Simulation summary

Q: What does HSE06 + SOC give for mobile holes (h⁺) in C4H5AgN4S2 (P-1)?
A: The absolute Seebeck coefficient S(T = 300 K) at doping level N = 1e+18 cm⁻³ is 675 μV K⁻¹, the absolute Seebeck coefficient S(T = 300 K) at doping level N = 1e+19 cm⁻³ is 477 μV K⁻¹, the absolute Seebeck coefficient S(T = 300 K) at doping level N = 1e+20 cm⁻³ is 279 μV K⁻¹ and the absolute Seebeck coefficient S(T = 300 K) at doping level N = 1e+21 cm⁻³ is 86 μV K⁻¹.

Q: What does DFT (r2SCAN) give for La6MnSn2S14 (P3)?
A: The magnitude of the Mn spin magnetic moment with spin-orbit coupling is 4.34 Bohr magnetons and the spin contribution to the total magnetic moment with SOC is 5.00 μB per formula unit.

Q: What does DFT (r2SCAN) give for Ca(NH2)2 (P21/c)?
A: The modulus of rigidity is 14.6 GPa, the Young's modulus of elasticity is 38.7 GPa, the Poisson's ratio ν is 0.33, the density is 1.78 g/cm^3, the bulk modulus of elasticity is 36.6 GPa and the A^U is 4.1.
Measurements on Ca(NH2)2 (anatase type, I41/amd) find a density of 1.74 g/cm³ (pycnometry).

Q: What does DFT (r2SCAN) give for BaZnF6 (R-3m)?
A: The magnetic moment is 0.00 μ_B/atom.

Task: estimate the DFT (r2SCAN) result for Ca3Th2ZrN6 (C2/m).
Answer: electron DOS mass m_de 0.56 m₀, effective density of states at the conduction band edge at room temperature 1.1e+19 cm^-3, energy offset of the second conduction band from the first 0.88 eV, hole effective mass m_h* 2.3 m₀, density-of-states mass m_d* for holes 5.4 m₀ and valence-band effective DOS at room temperature 3.1e+20 cm^-3

Task: estimate the r2SCAN+rVV10 result for Au3NbTe4 (P-43m).
Answer: computed direct band gap with SOC 1.35 eV

Q: What does r2SCAN+rVV10 give for zinc-blende ZnSe (F-43m)?
A: The density is 5.34 g/cm^3, the E_hull (compound itself excluded from the hull) is -494 meV atom⁻¹ and the cohesive energy is 3.02 eV per atom.
Experimentally, ZnSe (F-43m) has a density of 5.263 g/cm³ and a cohesive energy of 125 kcal/mol.

Task: estimate the HISS result for NaLi7O4 (Imm2).
Answer: m_e* 0.57 m₀